Task: estimate the derived from displacements and Berry phases for the dielectric response (r2SCAN+U) result for TiCrSbO$_6$ (No. 102).
Answer: frequency of the softest polar mode 189 cm⁻¹